Computed values

Y6CoBi2 (space group Imm2) / r2SCAN+rVV10 / net magnetic moment 3.77 μB per formula unit
manganese(III) fluoride (space group Pm-3m) / r2SCAN+U / net magnetic moment 4.0 μB per formula unit
TiNiFe2Ir2Al2 (space group P-4m2) / WC (remark: not the ground state) / net magnetic moment 2.92 μB per formula unit
CF2 (space group Pnma) / r2SCAN+rVV10 / net magnetic moment 0.00 μB per formula unit
Pt8Ni2ZnHg (space group I4/mmm) / vdW-DF2 (remark: another spin order may be lower) / net magnetic moment 2.99 μB per formula unit
Mg6Ge2C3 (space group C2/m) / hybrid DFT (HSE06) / net magnetic moment 0.00 μB per formula unit
Pb2FeWO6 (space group Fm-3m) / AM05 / net magnetic moment 4.0 μB per formula unit
Lu6Zr13N20 (space group R-3m) / DFT (r2SCAN) / net magnetic moment 0.00 μB per formula unit
Sr16Ge7RuO32 (space group P1) / r2SCANh / net magnetic moment 2.00 μB per formula unit
iron selenide (space group P63/mmc) / DFT-PBEsol (remark: other calculations of this phase find no net moment) / net magnetic moment 2.10 μB per formula unit
Sr2NiO3F (space group P4/nmm) / hybrid DFT (HSE06) (remark: another spin order may be lower) / net magnetic moment 1.00 μB per formula unit
Ra2CuCd (space group R3m) / DFT (r2SCAN) / net magnetic moment 0.00 μB per formula unit
Ba2TiMnO6 (space group Fm-3m) / hybrid DFT (HSE06) (remark: not the ground state) / net magnetic moment 3.0 μB per formula unit
ScZr6Sn2N6 (space group R-3m) / DFT (r2SCAN) / net magnetic moment 0.00 μB per formula unit
TmHF2 (space group Pnma) / DFT (r2SCAN) (remark: 4f moments left out) / net magnetic moment 0.00 μB per formula unit
Y2O2(O2) (space group P3121) / B3LYP / net magnetic moment 0.00 μB per formula unit